DFT results

Within DFT-HSE06, CuHgPuO5 in C2/c is found to have a calculated electronic band gap of 2.36 eV.
Within r2SCAN+rVV10 with HSE06 band edges, Pd (001)/Nb₂O₅ (111) is found to have an n-type Schottky barrier of 0.965 eV.
Within r2SCAN with HSE06 band edges, Se_As in skutterudite CoAs₃ in Im3̄ (in the growth that favours it most) (remark: further charges may be stable) is found to have a defect formation energy ΔHD,q (q = +1, EF = EV) of 0.48 eV and a defect formation energy ΔHD,q (q = 0, EF = EV) of 1.07 eV.
Within DFT-HSE06, ZrPd₆In in P4/mmm (remark: doubtful: it includes the strain energy of another functional's geometry) is found to have a ΔEf of -0.87 eV/atom.
Within DFT-PBEsol, Hf₂Mo in P4/mmm (remark: without LO-TO splitting) is found to have a top zone-centre optical mode of 164 cm⁻¹.
Within DFT-r2SCAN, Y₂In₃Ge in Pmm2 is found to have a real permittivity ε′ at 633 nm of -2.7 and an ε″(633 nm) of 24.
Dy₂O₃ (110) (Ia3̄)/ZnS (110) (F4̄3m) was studied in r2SCAN+rVV10 with HSE06 band edges (remark: 4f levels left out), where its VBM of Dy₂O₃ relative to ZnS equals -1.53 eV and its CBM of Dy₂O₃ relative to ZnS equals 0.56 eV.
Li₁₃Mn₁₇O₄₀ in P1̄ was studied in r2SCAN+U (remark: the magnetic order is undecided), where its maximum magnetic moment on an individual atom equals 3.32 μB, its μ_0M_s equals 0.66 T and its FM stabilisation energy against the most favourable competing order equals -1 meV per magnetic atom.
Within HSEsol, Sr₂CdZnO₂Te₂ in P3m1 is found to have a minimum optical phonon frequency ω_min at the Γ point (imaginary modes negative) of 41.04 cm⁻¹.
Within DFT-PBEsol, cubic antiperovskite La₃AlN is found to have a bulk modulus K of 72 GPa.
Within DFT-r2SCAN, AgAu₂ in Pnma is found to have a silver 4d density of states at the Fermi energy per eV per silver atom of 0.046 and a gold 5d density of states at the Fermi energy per eV per gold atom of 0.076.
Y₆Sb₂PTe₃ in C2/m was studied in r2SCAN+rVV10, where its elastic stiffness C44 equals 72.6 GPa, its elastic stiffness C55 equals 34.8 GPa, its elastic stiffness C66 equals 31.0 GPa, its elastic stiffness C15 equals 15.9 GPa, its elastic stiffness C25 equals -8.9 GPa and its elastic stiffness C35 equals -6.6 GPa.
Within rVV10, Zr₃S₃SeTe₂ in Cm (-1.5% biaxial strain in the (001) plane) is found to have a minimum optical phonon frequency ω_min at the Γ point (imaginary modes negative) of 32.24 cm⁻¹.
NiPd₁₄Ga in Amm2 was studied in DFT-r2SCAN, where its distance between the nearest nickel and palladium atoms equals 2.59 Å, its distance between the nearest palladium and gallium atoms equals 2.61 Å and its smallest palladium–palladium separation d_min equals 2.71 Å.
Experiment gives SeO2 (downeyite, P42/mbc) a density of 4.161 g/cm³ (X-ray). Within DFT-r2SCAN, SeO₂ in Pbcm is found to have a calculated density of 4.15 g/cc, an energy relative to competing phases of 36 meV per atom and a cohesive energy of 3.41 eV/atom.
Within r2SCAN with HSE06 band edges, Li on Zn's site in Zn2BeO3 in Imm2 (in the growth that favours it most) (remark: further charges may be stable) is found to have a defect formation energy ΔHD,q (q = +1, EF = EV) of 2.03 eV, a defect formation energy ΔHD,q (q = 0, EF = EV) of 1.25 eV and a defect formation energy ΔHD,q (q = -1, EF = EV) of 2.02 eV.
Within r2SCAN+U+rVV10, the (0001) surface of BiFeO₃ in R3̄ is found to have a surface formation energy of 0.18 J/m^2.
VMnAu2 in P4mm was studied in DFT-r2SCAN, where its calculated electronic band gap equals 0.00 eV.
Within DFT-r2SCAN, ZnMoN₂ in P6₃mc is found to have a mean atomic volume of 10.5 Å³/atom.
Li₂CdSiS₂Se₂ in C2 was studied in DFT-HSE06, where its ΔEf equals -1.02 eV/atom.
alpha-BaAl₂Ge₂ was studied in DFT-r2SCAN, where its calculated electronic band gap equals 0.00 eV.
Ca6RhAg2 in P-62m was studied in DFT-r2SCAN, where its CIE 1976 lightness equals 82, its CIELAB red-green coordinate a* equals -1, its CIE b* equals 6 and its C*ab equals 6.
Within r2SCAN + SOC, C15H9NO3 in P21 is found to have a r2SCAN+SOC band gap of 1.99 eV.
Within DFT-r2SCAN, Hf7ZrO16 in I-4m2 is found to have an electron DOS mass mde of 1.8 m₀, an effective density of states at the conduction band edge at 300 K of 6.1e+19 cm⁻³, an E_CB2 − E_CB1 of 0.00 eV, an effective mass (holes) of 2.0 m₀, a mdh* of 7.4 m₀ and a valence band effective density of states Nv at 300 K of 5.1e+20 cm⁻³.